formula, symmetry, functional, result
orthorhombic Zr₃B₄, Immm, r2SCAN-L, cell volume 169.7 Å³; number of atoms in the cell 14
orthorhombic SnInCuO₄, Imma, r2SCAN, cell volume 358.5 Å³; number of formula units Z 4
triclinic C₁₁H₁₁Br₂NO₅, P1̄, r2SCAN+rVV10, cell volume 643.2 Å³; number of atoms in the cell 60; volume per atom 10.72 Å³
cubic RuErEuH₆, F4̄3m, r2SCAN, cell volume 373.0 Å³; number of formula units Z 4